Simulation summary

With r²SCAN shifted to the HSE06 gap, we obtain for KFeP2S7 in C2 a long-wavelength limit of the optical refractive index n$_∞$ of 2.29, an ion-clamped dielectric constant of 5.22, a real refractive index (589 nm) of 2.54, a long-wavelength birefringence of 0.223, a Δn(589 nm) of 0.410 and a direct optical absorption onset E$_{onset}$ at 1 μm⁻¹ of 2.24 eV.